Calculated properties

hexagonal La2O3 (space group P-3m1, no. 164), substitutional nitrogen on the oxygen site complexed with substitutional germanium on the lanthanum site / HSE06 (remark: the host may rearrange around N_O(+1)) / association energy ((Ge_La-N_O)^{••} formed from Ge_La^{•} + N_O^{•}, positive = bound) 1.10 eV
V2Fe4GeSi (space group P4/mmm) / r2SCAN / (ρλ)_max (worst transport axis) 19.4 ×10⁻¹⁶ Ω m²
Ta3V2CN4 (space group P3m1) / PBEsol+DMFT / maximum PM-phase persistent d-shell moment 0.209 Bohr magnetons / largest instantaneous d-shell magnetic moment 1.718 Bohr magnetons / quasiparticle mass renormalization 1.147
AmGeO (space group R-3m, no. 166) / r2SCAN / hull distance 0.0 meV/atom / energy of cohesion 5.02 eV atom⁻¹ / calculated density 9.76 g/cc / DFT+SOC formation energy -2.058 eV atom⁻¹
SrPdSi2 (space group Cmcm) / r2SCAN / lattice parameter a 4.426 angstrom / lattice parameter b 17.69 angstrom / lattice constant c 4.109 angstrom / calculated density 5.165 g/cc / average nearest-neighbor distance ⟨dNN⟩ 2.640 angstrom
CrAt3 (space group R-3, no. 148) / r2SCAN+rVV10 / on-site magnetic moment m_Cr 3.23 Bohr magnetons / on-site magnetic moment m_At -0.10 Bohr magnetons
AgAu6Sn (space group P-6m2, no. 187) / r2SCAN / imaginary dielectric function ε2 (interband only) at 0.5 eV 79 / imaginary dielectric function ε2 (interband only) at 0.75 eV 73 / imaginary dielectric function ε2 (interband only) at 1 eV 54 / imaginary dielectric function ε2 (interband only) at 1.25 eV 35 / imaginary dielectric function ε2 (interband only) at 1.5 eV 19 / imaginary dielectric function ε2 (interband only) at 2 eV 13
NiIrPt (space group P4/nmm, no. 129) / r2SCAN / Ni–Ir nearest-neighbor distance 2.58 angstrom / Ni–Pt nearest-neighbor distance 2.61 angstrom
α-TiNI (space group Pmmn, no. 59), hole trapped by its own lattice distortion / r2SCAN+rVV10 (remark: no self-trapped carrier was found) / self-trapping energy EST 0.00 eV
Ba5MgIn2 (space group I4/mcm, no. 140) / r2SCAN / average QTAIM charge of Ba 0.97 e / average QTAIM charge of Mg -1.52 e / average QTAIM charge of In -1.67 e
Cs2NbBr5Cl (space group I4mm, no. 107) / r2SCAN+rVV10 / mh* (ab plane) 17 m0 / hole mass parallel to the c-axis 25 m0
DyAgZrS4 (space group Imma, no. 74) / r2SCAN / Ag 4d orbital occupancy per atom 9.8 / VBM-referenced center of mass of the occupied Ag 4d partial DOS -2.96 eV / Dy 5d orbital occupancy per atom 1.8 / Zr 4d orbital occupancy per atom 2.5 / S 3p orbital occupancy per atom 4.7 / VBM-referenced center of mass of the occupied S 3p partial DOS -2.62 eV
BaLaCuTeS2 (space group Cmcm) / r2SCAN+rVV10 shifted to the HSE06 gap / theoretical energy difference ΔE (absorption onset minus band gap) 0.67 eV / direct-transition absorption onset at α = 10 × 10⁴ cm⁻¹ 3.37 eV / direct contribution to the absorption coefficient at 589 nm 0.39 per μm / theoretical maximum power conversion efficiency of a 0.5 μm thick solar cell from direct absorption 12.9 %
P63/mmc Ti2GaC(10-10) on C2/m Al2O3(100) / r2SCAN+rVV10 (remark: this method failed a lab check: work of separation) / ideal work of separation (W_sep) 0.69 J m-2
Ag2GeO3 (space group Cmc21) / r2SCAN / r²SCAN bandgap excluding SOC 0.30 eV; vs observed: Ag2GeO3 (phase not stated): band gap 1.8 eV
Ba3Al2MoO9 (space group P-3m1), at 4 GPa / r2SCAN / frequency of the lowest Γ-point optical mode (negative values denote imaginary frequencies) 113.0 cm^-1
TaNb2Mo3 (space group Pmma, no. 51), neutral tantalum antisite on the molybdenum site (site 2 of 3), calculated in a cell of 24 atoms / PBEsol / density of electronic states g(E) within roughly 0.4 eV on either side of the Fermi level 0.767 states/eV per atom
Ta2Pb (space group I4/mmm, no. 139) / PBEsol / formation energy from the elements 0.30 eV atom⁻¹
Li2PbMnI6 (space group R3, no. 146) / HSE06 / theoretical smallest direct band-gap energy Eg,dir 3.53 eV / theoretical E_gap with SO coupling 2.84 eV
AgPdF6 (space group P-1, no. 2), T = 300 K / r2SCAN / median mean free path Λ of thermal energy carriers 10 nm / median phonon group velocity (heat-carrying modes) 2.2 km s⁻¹ / median τph (heat carriers) 4.3 ps
ErRhIn (space group P-62m, no. 189) / r2SCAN / K0 111 GPa
Ga7N2P2As3 (space group R3m, no. 160) / HSE06 / volume 18.8 Å3/atom
Cu2ZnSi (space group R-3m, no. 166) / r2SCAN / unscreened free-carrier plasma energy ħω_p 6.72 eV / minimum Drude plasma frequency over polarization directions 6.14 eV / energy of the lowest-lying plasmon 16.60 eV / plasmonic FOM (−Re ε/Im ε) at 633 nm 0.81 / total solar absorptance of an opaque surface 26 % / fraction of daylight transmitted by a 10-nm-thick film 15 %
Cd4SnTe5 (space group I4/mmm) / HSE06 / volume 28.7 Å3/atom
ZrNiSi (space group Pnma, no. 62) / G0W0@r2SCAN / hot-electron lifetime at 2 eV (G0W0) 7.1 fs / G0W0 electron inelastic scattering length at 2 eV 2.3 nm / G0W0 electron inelastic scattering length at 5 eV 0.6 nm / G0W0 quasiparticle lifetime of holes 2 eV below the Fermi level 5.8 fs / hole λ_inel (2 eV, G₀W₀) 0.6 nm
BaSr6Ca5 (space group Immm) / r2SCAN / (ρλ)_max (worst transport axis) 31.4 ×10⁻¹⁶ Ω m² / transport spin polarization Pt -2 %
BaSrCaLaTe4 (space group P2/m, no. 10) / HSE12s / theoretical band gap 0.00 eV
ZrMoN2 (space group Pnma), (103) surface / r2SCAN / γ_surf 1.98 J m-2
YZr2Zn2 (space group Cmcm, no. 63) / r2SCAN / Y 4d orbital occupancy per atom 2.5 / normalized first moment of the occupied Y 4d projected density of states about EF -1.82 eV / Zr 4d orbital occupancy per atom 3.3 / normalized first moment of the occupied Zr 4d projected density of states about EF -1.44 eV / Zn 3d orbital occupancy per atom 9.9 / normalized first moment of the occupied Zn 3d projected density of states about EF -7.28 eV
C13H12BrF3O2 (space group P21, no. 4) / r2SCAN+rVV10 / average electron effective mass 13.00 m0
ZrTiAu (space group I4mm, no. 107) / PBEsol / frequency of the lowest Γ-point optical mode (negative values denote imaginary frequencies) 111.4 cm^-1 / 300 K lattice-scattering resistivity in the basal plane 26.57 micro-ohm cm / phonon-limited resistivity along the c axis at 300 K 24.32 micro-ohm cm / electron-phonon coupling strength λ 0.243 / electronic MFP λe (T = 300 K) 8.100 nm
V2AuAl (space group I4/mmm, no. 139) / r2SCAN / elastic stiffness C11 167 GPa / elastic stiffness C12 155 GPa / elastic stiffness C13 89.8 GPa / elastic stiffness C33 282 GPa / elastic stiffness C44 112 GPa / elastic stiffness C66 112 GPa